Calculated properties

DFT (r2SCAN) gives Pt3Al [Pm-3m] a unit cell volume (Z = 1) of 58.84 Å³.
PET-OMat-S (machine-learned potential) predicts that In2Al2NAs3 [Pmm2, No. 25] has a unit cell volume (8 atoms) of 178.7 Å³.
DFT (PBEsol) predicts that Li4VH4 [I4/m, No. 87] (remark: not the ground state) has a conventional cell volume (Z = 2) of 168.8 Å³ and a volume per atom of 9.380 Å³.
PET-OMat-S+D3(BJ) (machine-learned potential) gives Ca3Ag3As2P [P-62c, No. 190] a volume of the conventional unit cell of 363.6 Å³ and a number of formula units Z of 2.
DFT (r2SCAN) gives Cs3InBr6 [Fm-3m, No. 225] a conventional cell volume (40 atoms) of 1760 Å³.
PET-OMat-S (machine-learned potential) gives Al2InGaSb4 [P-42m, No. 111] a unit cell volume of 253.5 Å³ and a number of atoms in the cell of 8.
PET-OMat-S (machine-learned potential) gives TbAl2 [I41/amd, No. 141] a unit cell volume of 245.4 Å³ and a number of atoms in the cell of 12.
MACE-MPA-0 (machine-learned potential) predicts that Nb4PBr [P4mm, No. 99] has a unit cell volume of 117.0 Å³ and a number of formula units Z of 1.
SG4 predicts that Pt2Si [P-62m] has a unit cell volume (Z = 3) of 128.7 Å³.
DFT (PBEsol) gives K2TaNbO6 [P4/mmm, No. 123] a unit-cell volume (10 atoms) of 126.9 Å³ and a volume per atom of 12.69 Å³.
LAK predicts that γ-MoC has a unit cell volume (2 atoms) of 21.18 Å³ and a volume per atom of 10.59 Å³.
HISS gives Sn2GeSi5 [R3m, No. 160] a conventional cell volume (hexagonal axes, 24 atoms) of 562.6 Å³ and a volume per atom of 23.44 Å³.